tetragonal ScTa4C4 (space group No. 87) by r2SCAN => formation energy relative to the convex hull 0.0 meV per atom, E_coh 8.15 eV per atom, DOS at the Fermi level 0.18 per eV per atom, band value of the electronic specific heat coefficient 3.87 mJ/(mol K²), density 12.03 g/cc, DFT+SOC formation energy -0.783 eV per atom
tetragonal Ni7Si2Sb (space group No. 139) by r2SCAN => formation energy relative to the convex hull 102 meV per atom, E_coh 4.74 eV per atom, DOS at the Fermi level 0.48 per eV per atom, band value of the electronic specific heat coefficient 11.4 mJ/(mol K²), density 7.96 g/cc, DFT+SOC formation energy -0.296 eV per atom
tetragonal La2Cu3Ga5 (space group No. 115) by r2SCAN => formation energy relative to the convex hull 74 meV per atom, E_coh 3.86 eV per atom, DOS at the Fermi level 0.38 per eV per atom, band value of the electronic specific heat coefficient 9.0 mJ/(mol K²), density 7.19 g/cc
hexagonal K5Np3O12 (space group No. 189) by r²SCAN+U => formation energy relative to the convex hull 52 meV per atom, DOS at the Fermi level 0.71 per eV per atom, band value of the electronic specific heat coefficient 33.6 mJ/(mol K²), density 5.31 g/cc, density of states at the Fermi energy including spin-orbit interaction 0.71 per eV per atom